First-principles data

- ScCuSi (P-62m): HSE06 + SOC S (undoped, 300 K) -9 uV/K, S (undoped, 600 K) -16 uV/K, S (undoped, 900 K) -14 uV/K